Simulation summary

Within AM05, Ga$_{2}$Ni$_{4}$YZr (space group P-6m2, #187) is found to have a unit cell volume of 119.5 Å³, a number of atoms in the cell of 8 and a volume per atom of 14.94 Å³.